Calculated properties

| crystal | space group | functional | result |
|---|---|---|---|
| triclinic Pd6Pt2Au3 | P-1 | r2SCAN | unit cell volume 172.4 Å³; number of formula units Z 1 |
| orthorhombic Ru2Rh | Immm | SevenNet-l3i5 (machine-learned potential) | unit-cell volume (Z = 2) 84.06 Å³ |
| hexagonal CoNiP | P-62m | PBEsol | unit cell volume 93.88 Å³; number of atoms in the cell 9 |
| monoclinic Tl4TiS4 | P21/m | r2SCAN+rVV10 | unit cell volume 501.7 Å³; number of formula units Z 2 |
| monoclinic GeTi2O6 | C2 | RPBE | unit cell volume 327.6 Å³; number of formula units Z 2; volume per atom 18.20 Å³ |
| rhombohedral Sn3PtS8 | R-3m | PBEsol | volume of the unit cell (hexagonal axes) 811.0 Å³; number of atoms in the cell 36 |
| rhombohedral Mg2ScTaO6 | R3 | r2SCAN | unit cell volume (hexagonal axes) 329.5 Å³; number of formula units Z 3 |
| tetragonal Cs3HgCl5 | I4/mcm | r2SCAN+rVV10 | unit cell volume 1241 Å³; number of atoms in the cell 36 |
| orthorhombic WMoTe4 | Pmn21 | r2SCAN+rVV10 | cell volume V 314.4 Å³; number of formula units Z 2 |
| tetragonal MoMnAl | I4mm | TM | volume of the unit cell 79.53 Å³; number of atoms in the cell 6 |
| orthorhombic InGaP2 | Pmn21 | PBEsol | conventional cell volume 180.8 Å³; number of formula units Z 2; volume per atom 22.60 Å³ |
| rhombohedral Tl2PbZnF6 | R-3 | r2SCAN | conventional cell volume (hexagonal axes, Z = 3) 513.6 Å³ |
| hexagonal MnCo6P4 | P-6m2 | r2SCAN | cell volume (11 atoms) 121.1 Å³ |
| monoclinic Ti4AlBi | C2/m | HISS | volume of the conventional unit cell 210.6 Å³; number of formula units Z 2 |
| orthorhombic Hf2Sn3O10 | Pmn21 | HSE06 | volume of the conventional unit cell 367.5 Å³; number of atoms in the cell 30; volume per atom 12.25 Å³ |
| trigonal InAlPAs | P3m1 | PBEsol | volume of the conventional unit cell (4 atoms) 96.21 Å³ |